Calculated properties

Compound; Space group; System; Method; Remark; Result
AgBi2CuO2Se2; P-4m2, No. 115; -; HSE06+SOC; -; "undoped Seebeck coefficient (600 K) -319 μV/K; undoped Seebeck coefficient (900 K) -248 μV/K"
LaRh2ZnSi; P4/nmm, No. 129; -; DFT (r2SCAN); -; "quadrupole coupling size (Zn) 0.794 MHz; highest NQR line (Zn) 0.238 MHz; field gradient Vzz (Si) -1.75 ×10²¹ V/m²; field gradient's asymmetry (Si) 0.00"
Y4P3; R-3m; -; r2SCAN+rVV10; -; "exfoliation energy 111.7 meV/Å²; exfoliation energy 220 meV/atom; layer states at Fermi level 0.25 per eV per atom; layer work function 3.41 eV; layer net moment 2.07 μB per formula unit"
BeCdGe2As4; I-42m, No. 121; -; hybrid DFT (HSE06); -; magnetic moment 0.0 μB per atom
MgIn2Te2Se2; C2, No. 5; holes; HSE06+SOC; -; "Seebeck coefficient at 600 K (doping 1e+18 per cm³) 573 μV/K; Seebeck coefficient at 600 K (doping 1e+19 per cm³) 379 μV/K; Seebeck coefficient at 600 K (doping 1e+20 per cm³) 209 μV/K; Seebeck coefficient at 600 K (doping 1e+21 per cm³) 97 μV/K"
Na2GeO3; Cmc2_1, No. 36; holes; r2SCAN+SOC; -; "Seebeck coefficient at 900 K (doping 1e+18 per cm³) 855 μV/K; Seebeck coefficient at 900 K (doping 1e+19 per cm³) 657 μV/K; Seebeck coefficient at 900 K (doping 1e+20 per cm³) 458 μV/K; Seebeck coefficient at 900 K (doping 1e+21 per cm³) 259 μV/K"
MoIr2Co; Ama2; -; DFT (PBEsol); -; density of states within about 0.4 eV of the Fermi level 0.795 states/eV per atom
MgAl2Se4; I-42m, No. 121; -; hybrid DFT (HSE06); -; electron effective mass 0.21 electron masses
ordered W0.5Mo0.5S2; P-3m1, No. 164; Nb replacing W (NbW), under the most favorable growth conditions for the defect; r2SCAN+rVV10 with HSE06 band edges; -; "formation energy with Fermi level at valence band top (charge 0) 0.33 eV; formation energy with Fermi level at valence band top (charge -1) 0.42 eV"
HfTi3W2Al2; Pn-3m, No. 224; -; r2SCAN, intrinsic part, bands filled at 300 K; -; "spin Hall conductivity in r2SCAN 392 ħ/e S/cm; spin Hall conductivity in r2SCAN with the spin along its own flow 0 ħ/e S/cm"
AgZn2GaSe4; Pm; electrons; HSE06+SOC; -; "Seebeck coefficient at 300 K (doping 1e+18 per cm³) -241 μV/K; Seebeck coefficient at 300 K (doping 1e+19 per cm³) -84 μV/K; Seebeck coefficient at 300 K (doping 1e+20 per cm³) -25 μV/K"
ordered Ba0.2Sr0.1Ca0.7; Cmmm, No. 65; -; DFT (r2SCAN); -; "plasma frequency 1.37 eV; rms Fermi velocity 2.24 ×10⁵ m/s; resistivity times mean free path 69.1 ×10⁻¹⁶ Ω m²; lowest plasma frequency 0.55 eV; highest plasma frequency 1.99 eV; resistivity times mean free path along best axis 34.9 ×10⁻¹⁶ Ω m²"
La2PtZn3Ga4; P-4m2, No. 115; -; DFT (r2SCAN); -; "reflectance (450 nm) 54 %; reflectance (550 nm) 57 %; reflectance (633 nm) 59 %; reflectance (650 nm) 59 %"
film of hexagonal BN (0001) on monoclinic HfO2 (10-1); -; -; r2SCAN+rVV10 with HSE06 band edges; -; "valence offset (film less substrate) 1.19 eV; conduction offset (film less substrate) 1.04 eV"
β-(AlxGa1−x)2O3 (x = 0.625)/β-(AlxGa1−x)2O3 (x = 0.25) heterojunction (substrate: β-Al0.5Ga1.5O3(010)); -; -; a dielectric-dependent hybrid+SOC; -; "electron barrier from the first layer into the second -0.826 eV; calculated first layer's gap 6.528 eV; calculated second layer's gap 5.583 eV"
KCuS; Pnma, No. 62; S interstitial (S_{i}), under the most favorable growth conditions for the defect; r2SCAN+rVV10 with HSE06 band edges; further charges may be stable; formation energy with Fermi level in mid gap 1.61 eV
GaO2H (100) on Mg2Si (111); -; -; r2SCAN+rVV10; -; "work of separation 0.753 J/m²; shortest distance across 2.04 Å; interface dipole -0.246 eV"
LiCdInBr4; P2_1/m, No. 11; -; r2SCAN+rVV10; -; "mean Bader charge (Li) 0.89 e; mean Bader charge (Cd) 1.04 e; mean Bader charge (In) 0.77 e; mean Bader charge (Br) -0.68 e"
PbSnTe2; R-3m, No. 166; -; r2SCAN+rVV10; -; "density 7.32 g/cm³; energy above competing phases 5 meV/atom; cohesive energy 3.28 eV/atom"
Sc5Au2In4; Pbam, No. 55; -; DFT (r2SCAN); -; "states at the Fermi level per eV per atom of its element (Sc 3d) 0.84; states at the Fermi level per eV per atom of its element (Au 5d) 0.076; states at the Fermi level per eV per atom of its element (In 5s) 0.025; states at the Fermi level per eV per atom of its element (In 5p) 0.23"
In2VF4; I4/mmm, No. 139; -; r2SCAN+U; -; "Neel temperature 30 K; mean field temperature 73 K; Curie Weiss temperature -74 K; magnon bandwidth 13 meV; fastest magnon speed 5.6 km/s"
Nb6MnAl; Pm-3, No. 200; -; DFT (r2SCAN); -; "magnetisation 0.035 T; spin polarisation at Fermi level -15 %"
In4NPAs2; R3m, No. 160; -1% [1-100] uniaxial strain; SevenNet-0 (machine-learned potential); -; lowest optical phonon at the zone centre (negative if imaginary) 23.18 cm⁻¹
GaSnSe; R-3m, No. 166; -; r2SCAN+rVV10; -; "permittivity at 633 nm (ε1) 11; permittivity at 633 nm (ε2) 5.0"
Tl2ReBr4Cl2; C2/m, No. 12; -; r2SCAN+rVV10; -; magnetic moment 0.0 μB per atom
CuMnVS4; Imma, No. 74; -; hybrid DFT (HSE06); -; calculated gap of one spin 1.25 eV
CsDy(C2O4)(SO4)·H2O; P2_1/c, No. 14; -; r2SCAN+rVV10; -; "elastic constant (C11) 62.8 GPa; elastic constant (C12) 24.3 GPa; elastic constant (C13) 29.6 GPa; elastic constant (C22) 92.9 GPa; elastic constant (C23) 28.0 GPa; elastic constant (C33) 61.5 GPa"
EuTiV2O8; C2, No. 5; -; DFT (r2SCAN); -; magnetic moment 0.6 μB per atom
KCdBr2Cl; P21/m; -; r2SCAN+rVV10; -; "nearest neighbours (Cd–Cl) 2.50 Å; nearest neighbours (Cd–Br) 2.78 Å; nearest neighbours (K–Cl) 3.01 Å"
P63/mmc Zn(0001) on P21/c MoO2(010); -; -; r2SCAN+rVV10; -; "work of separation 0.765 J/m²; shortest distance across 1.86 Å; contact potential -1.75 eV"
LiLa2MnSe5; Cmc2_1, No. 36; -; DFT (r2SCAN); -; "energy above hull 4 meV/atom; cohesive energy 4.58 eV/atom; density 5.70 g/cm³"
CrMoIr8; P4/m; -; DFT (r2SCAN); -; lowest optical phonon at the zone centre (negative if imaginary) 119.2 cm⁻¹